DFT (LDA) run on cubic ordered Cs₀.₇₅Li₀.₂₅Br in Pm3̄m (remark: doubtful: the cell and its end members may not have kept one structure) finished: energy of mixing from LiBr and CsBr in the Fm-3m structure = 161.4 meV/atom